Calculated properties

| Compound | Space group | Theory | DFT-RPBE adsorption energy E_ads of C [eV] | RPBE adsorption energy of CH3 [eV] | DFT-RPBE adsorption energy of atomic carbon minus that of CH3 [eV] |
|---|---|---|---|---|---|
| tetragonal cobalt zinc germanide CoZnGe (001) surface | P4/nmm | RPBE | 3.59 | 0.60 | 2.98 |